Computed values

Crystal; Space group; Functional; Result
actinium zinc vanadium nitride (AcZn2VN4); I-42m, No. 121; r2SCAN+rVV10+SOC; "unit cell volume 209.5 Å³; number of formula units Z 2"
Sr3In2P4; Pnnm; r2SCAN+rVV10; "conventional cell volume 479.3 Å³; number of formula units Z 2"
Ti3NbN4; Pmm2; PBEsol; "unit cell volume (8 atoms) 78.60 Å³; volume per atom 9.825 Å³"
tantalum molybdenum carbide (TaMoC2); P-6m2, No. 187; LDA; "unit cell volume 42.35 Å³; number of formula units Z 1; volume per atom 10.59 Å³"